Computed values

Calculations on Sc₆CuS₄ [Cmcm, #63] with DFT (r2SCAN) yield a Cu 3d partial density of states at the Fermi level per eV per Cu atom of 0.13, a Sc 3d partial density of states at the Fermi level per eV per Sc atom of 0.78 and a S 3p partial density of states at the Fermi level per eV per S atom of 0.057. Calculations on SnGa₆Ag [P1̄, #2] with DFT (r2SCAN) yield a plasma energy of 8.32 eV, an rms band velocity at the Fermi level of 12.2 ×10⁵ m/s, an interconnect figure of merit ρλ of 9.19 ×10⁻¹⁶ Ω m², a min. plasma freq. of 7.35 eV, a Drude plasma energy (maximum over directions) of 9.08 eV and a resistivity scaling figure of merit ρλ for the best axis of 7.94 ×10⁻¹⁶ Ω m².